Simulation summary

[r2SCAN+rVV10] Sn2MgF6 (space group No. 156): volume of the conventional unit cell = 131.9 Å³, number of atoms in the cell = 9
[SevenNet-l3i5 (machine-learned potential)] Ga3In2As5 (space group No. 160): volume of the conventional unit cell (hexagonal axes) = 784.1 Å³, number of formula units Z = 3
[rev-vdW-DF2] InTe (space group No. 194): volume of the conventional unit cell (Z = 4) = 290.7 Å³
[rVV10] monoclinic benzene (C6H6) (space group P21/c): volume of the conventional unit cell = 220.5 Å³, number of atoms in the cell = 24, volume per atom = 9.188 Å³
[GGA-PBE] GaInCdO4 (space group No. 74): volume of the conventional unit cell = 369.5 Å³, number of atoms in the cell = 28, volume per atom = 13.20 Å³
[r2SCAN+U] VF3 (space group No. 191): volume of the conventional unit cell = 188.0 Å³, number of atoms in the cell = 12, volume per atom = 15.67 Å³
[PET-OMat-S (machine-learned potential)] Ti5Co4Nb (space group No. 123): volume of the conventional unit cell = 141.0 Å³, number of formula units Z = 1, volume per atom = 14.10 Å³
[GFN1-xTB (tight binding)] GeSi7 (space group I-42m): volume of the conventional unit cell (16 atoms) = 356.6 Å³
[r2SCAN meta-GGA] TiRu3B (space group Pm-3m): volume of the conventional unit cell = 65.46 Å³, number of formula units Z = 1, volume per atom = 13.09 Å³
[r2SCAN meta-GGA] AgHfMgB3 (space group No. 164): volume of the conventional unit cell (24 atoms) = 288.7 Å³
[PET-OMat-S (machine-learned potential)] SnHf3C2 (space group No. 164): volume of the conventional unit cell = 220.1 Å³, number of atoms in the cell = 12
[r2SCAN meta-GGA] Hg2Ti4SiC2 (space group No. 194): volume of the conventional unit cell = 263.5 Å³, number of formula units Z = 2